Simulation summary

Within r2SCAN+rVV10, La5YTe6 (space group C2/m) is found to have an elastic stiffness C46 of 29.2 GPa.
Ag6Si2O7 (space group P2/c) was studied in r²SCAN, where its elastic stiffness C11 equals 134 GPa, its elastic stiffness C12 equals 69.2 GPa, its elastic stiffness C13 equals 84.2 GPa, its elastic stiffness C22 equals 102 GPa, its elastic stiffness C23 equals 61.1 GPa and its elastic stiffness C33 equals 112 GPa.